ruthenium oxide RuO<sub>2</sub> in P4<sub>2</sub>/mnm
functional: WC
cell volume: 62.10 Å³
number of atoms in the cell: 6

CuAu-ordered Ga<sub>2</sub>PAs
functional: LAK
conventional cell volume (4 atoms): 89.55 Å³

AuPS<sub>2</sub> in Pm
functional: rVV10
unit cell volume (Z = 1): 91.09 Å³
volume per atom: 22.77 Å³

Ag<sub>3</sub>BiSe<sub>2</sub>S<sub>2</sub> in C2
functional: r²SCAN+rVV10
cell volume V (Z = 2): 398.7 Å³

tantalum boride Ta<sub>2</sub>B in I4/mcm
functional: r2SCAN meta-GGA
unit cell volume: 162.9 Å³
number of formula units Z: 4

rubidium potassium neptunium chloride RbKNp<sub>2</sub>Cl<sub>8</sub> in P-1
functional: r²SCAN+rVV10
cell volume V: 353.9 Å³
number of formula units Z: 1

cadmium tin oxide CdSnO<sub>2</sub> in P4/nmm
functional: DFT-LDA
unit cell volume: 121.5 Å³
number of formula units Z: 2

tantalum tungsten carbide Ta<sub>2</sub>WC<sub>3</sub> in I4/mmm
functional: DFT (PBE)
unit cell volume (12 atoms): 131.7 Å³
volume per atom: 10.98 Å³

Re4MnAlB2 in P-6m2
functional: r2SCAN meta-GGA
volume of the conventional unit cell (8 atoms): 100.6 Å³

strontium lanthanum arsenide Sr<sub>3</sub>La<sub>2</sub>As<sub>4</sub> in C2/m
functional: r2SCAN meta-GGA
conventional cell volume (144 atoms): 4637 Å³
volume per atom: 32.20 Å³

ZrRhGa in P-62m
functional: HSE06 hybrid DFT
cell volume: 150.6 Å³
number of formula units Z: 3

TaNbRu4Ir2 in I4/mmm
functional: SevenNet-0 (machine-learned potential)
conventional cell volume: 239.7 Å³
number of formula units Z: 2
volume per atom: 14.98 Å³

Zn<sub>4</sub>SbAsI<sub>2</sub> in I-42m
functional: r²SCAN+rVV10
cell volume: 455.0 Å³
number of atoms in the cell: 16

ZrNi<sub>2</sub>Sn intermetallic in P6<sub>3</sub>/mmc
functional: PET-OMat-S (machine-learned potential)
unit-cell volume (8 atoms): 128.8 Å³

C<sub>4</sub>H<sub>12</sub>CoO<sub>9</sub> in Cc
functional: r²SCAN+U+rVV10
unit-cell volume: 866.3 Å³
number of formula units Z: 4
volume per atom: 8.330 Å³

Cu3ZnS4 in P3m1
functional: DFT-LDA
conventional cell volume: 135.2 Å³
number of formula units Z: 1

lanthanum gold antimonide LaAuSb<sub>2</sub> in P4/nmm
functional: HSE06 hybrid DFT
unit cell volume (8 atoms): 209.1 Å³

potassium gold aluminum telluride KAuAl<sub>2</sub>Te<sub>4</sub> in I4<sub>1</sub>/acd
functional: r2SCAN meta-GGA
unit cell volume: 4408 Å³
number of atoms in the cell: 128

rhombohedral perovskite LaGaO<sub>3</sub>
functional: PBE+D3
unit-cell volume (hexagonal axes, Z = 6): 363.3 Å³
volume per atom: 12.11 Å³

BaCa2NP in P4/mmm
functional: OFR2
unit-cell volume (Z = 1): 119.9 Å³
volume per atom: 23.98 Å³

platinum germanide PtGe<sub>2</sub> in Fm-3m
functional: PET-OMAD-S (machine-learned potential)
cell volume V: 215.7 Å³
number of atoms in the cell: 12

Fe<sub>3</sub>PtNi<sub>2</sub> intermetallic in Cmmm
functional: EAM (force field)
unit cell volume: 138.5 Å³
number of atoms in the cell: 12
volume per atom: 11.54 Å³

Mg<sub>4</sub>Rh<sub>2</sub>AgAu intermetallic in R-3m
functional: r2SCAN meta-GGA
unit cell volume (hexagonal axes): 382.6 Å³
number of atoms in the cell: 24
volume per atom: 15.94 Å³

SbHCl<sub>6</sub> in P-1
functional: r²SCAN+rVV10
volume of the unit cell (Z = 1): 194.6 Å³

Sc2CF2 MXene in P-3m1
functional: BEEF-vdW
conventional cell volume (Z = 1): 67.68 Å³

FrLiCdTeSe in C222<sub>1</sub>
functional: r²SCAN+SOC
unit cell volume (20 atoms): 651.7 Å³

ArSi<sub>3</sub>O<sub>6</sub> in I4<sub>1</sub>/amd
functional: r2SCAN meta-GGA
volume of the unit cell: 616.4 Å³
number of formula units Z: 4
volume per atom: 15.41 Å³

KNa2P in Pmmn
functional: r2SCAN meta-GGA
unit cell volume (8 atoms): 223.8 Å³

nickel chromium fluoride NiCrF<sub>6</sub> in R-3
functional: DFT (PBE)
conventional cell volume (hexagonal axes): 293.0 Å³
number of formula units Z: 3

rubidium niobium oxide RbNb<sub>2</sub>O<sub>4</sub> in Pmm2
functional: r2SCAN meta-GGA
unit cell volume (Z = 2): 213.6 Å³

Ir<sub>2</sub>NbGa intermetallic in P6<sub>3</sub>/mmc
functional: DFT (PBE)
unit cell volume (8 atoms): 129.4 Å³

AgGaSe2 in P3m1
functional: DFT (PBE)
volume of the unit cell: 106.9 Å³
number of formula units Z: 1